DFT results

r2SCAN run on Mg6GeO8(100) surface (space group Fm-3m) (remark: on (100), N next to Mg, H to O) finished: final-state energy EFS for NH3 dissociation onto adjacent sites, with this calculation's XC functional = -2.40 eV